First-principles data

r²SCAN gives Co5Pt4 (I4/mmm) (remark: doubtful: two programs disagree under PBEsol) an imaginary refractive index (589 nm) of 4.519.